Task: estimate the r2SCAN result for MoZn3 (P4/mmm).
Answer: resistivity–mean free path product in the basal plane 8.438 10⁻¹⁶ Ω m² and (ρλ)_c 11.41 10⁻¹⁶ Ω m²